Calculations on ordered Cu2HgSi0.5Ge0.5S4 (space group Pm) (+0.5% [100] uniaxial strain) with HSE06 yield a lattice constant a of 6.346 Å, a lattice constant b of 7.671 Å, a lattice constant c of 6.549 Å, a density of 5.274 g/cm³, a mean distance to the nearest neighbour of 2.267 Å and a shortest distance from Hg to its first shell of neighbours of 2.545 Å. Calculations on MgMnP (space group P4/nmm) with r2SCAN yield a lattice constant a of 3.711 Å, a lattice constant c of 6.335 Å, a density of 4.196 g/cm³ and a mean distance to the nearest neighbour of 2.484 Å. Experiment gives CsPbBr3 (Pnma) a = 5.874 Å (perovskite, on the paper's own axes). Calculations on orthorhombic CsPbBr3 (space group Pnma) with revTPSS yield a lattice constant a of 8.504 Å, a lattice constant b of 11.830 Å and a lattice constant c of 8.164 Å. Calculations on a Zr-on-Mg substitution (4-fold site) in majindeite (Mg2Mo3O8) (1 out of 4) with r2SCAN (remark: doubtful: this method may have relaxed the cell to another structure than the given one) yield a lattice constant a of 5.866 Å, a lattice constant c of 9.987 Å, a mean distance from the doped site to its 4 nearest neighbours of 2.080 Å and a change in volume per atom of 0.346 %.